DFT results

Task: estimate the r2SCAN result for Sr2CaB2N4 (space group R-3m).
Answer: net magnetization 0.0 μB per atom